crystal  symmetry  theory  magnetic moment [μB/formula unit]
Y2Te3  R-3m  r2SCAN+D4  0.00